Computed values

- L10 CuNi [P4/mmm]: DFT-PBEsol (remark: doubtful) near-Fermi-level density of states (DOS, window half-width ≈ 0.2 eV) 1.162 states/eV per atom
- V$_{3}$Ge [Pm$\bar{3}$n], in the V$_{3}$Sn lattice: DFT-PBE near-Fermi-level density of states (DOS, window half-width ≈ 0.2 eV) 1.523 states/eV per atom
- CaF2-type platinum dialuminide: PBEsol+SOC near-Fermi-level density of states (DOS, window half-width ≈ 0.2 eV) 0.392 states/eV per atom, average Fermi velocity 9.592 10⁵ m/s
- hcp elemental cadmium, +1.5% biaxial strain parallel to (10$\bar{1}$0), zero out-of-plane strain: RPBE+D3 (remark: doubtful) near-Fermi-level density of states (DOS, window half-width ≈ 0.2 eV) 0.319 states/eV per atom, ΔE vs. the undeformed cell 1.632 meV per atom